Simulation summary

PET-OMat-S (machine-learned potential) gives tetragonal SrPdAl₃ in I4mm, tetragonal an energy of formation of -0.54 eV per atom.

TM predicts that a neutral Ge-on-N antisite in Sc2GeN in R-3m (28-atom cell) has a density of states within about 0.4 eV of the Fermi level of 0.295 states/eV per atom.

HSE06 predicts that NaZr2PTe2 in R-3m has an energy of formation of -1.32 eV per atom.

r2SCAN predicts that tetragonal Ca₂Au₃ZnSi₄ in P4̄m2, tetragonal has a states at the Fermi level of 0.26 per eV per atom.

r2SCAN+rVV10 gives monoclinic CH₅O₃P in P2₁/c, monoclinic an electron mass (at 11° from [101]) of 0.53 m_e and an electron mass (across that direction) of 0.56 m_e.

r2SCAN predicts that BaAl2GeS6 in P1 has an elastic constant (C44) of 21.2 GPa, an elastic constant (C55) of 12.1 GPa, an elastic constant (C66) of 18.6 GPa, an elastic constant (C14) of 4.6 GPa, an elastic constant (C15) of -0.9 GPa and an elastic constant (C16) of 5.4 GPa.

r2SCAN predicts that ZrTiAl2 in P4/mmm has a permittivity at 633 nm (ε1) of 0.07 and a permittivity at 633 nm (ε2) of 17.

r2SCAN gives tetragonal MnFeAs a states at the Fermi level per eV per atom of its element (Mn 3d) of 0.29, a states at the Fermi level per eV per atom of its element (Fe 3d) of 0.54, a states at the Fermi level per eV per atom of its element (As 4s) of 0.005 and a states at the Fermi level per eV per atom of its element (As 4p) of 0.10.

r2SCAN with spin–orbit coupling predicts that 2H-barium manganite in P6₃/mmc, hexagonal has an orbital moments (spins along c, Mn) of -0.011 μB and an orbital moments (spins along b, Mn) of -0.012 μB.

r2SCAN predicts that Ba3InRuIrO9 in P63mc has a rms displacement at 298 K (Ir, c) of 0.056 Å, a rms displacement at 298 K (Ir, perpendicular to c) of 0.058 Å, a rms displacement at 298 K (O, c) of 0.100 Å and a rms displacement at 298 K (O, perpendicular to c) of 0.103 Å.

r2SCAN predicts that orthorhombic LaRuGa₄ in Cmcm, orthorhombic has a mean Bader basin volume (La) of 21.7 Å³, a mean Bader basin volume (Ru) of 20.0 Å³ and a mean Bader basin volume (Ga) of 18.3 Å³.

r2SCAN gives monoclinic La₃Ni₂In₄ in C2/m, monoclinic a states at the Fermi level per eV per atom of its element (La 5d) of 0.43, a states at the Fermi level per eV per atom of its element (La 4f) of 0.070, a states at the Fermi level per eV per atom of its element (Ni 3d) of 0.37, a states at the Fermi level per eV per atom of its element (In 5s) of 0.018 and a states at the Fermi level per eV per atom of its element (In 5p) of 0.32.